compound; space group; functional; result
Mn2NiPd8; C2/m; DFT (r2SCAN); "cell volume V 321.2 Å³; number of formula units Z 2"
Sr3CdCl8 (strontium cadmium chloride); R-3m, rhombohedral; vdW-DF3-opt2; conventional cell volume (hexagonal axes, Z = 3) 1035 Å³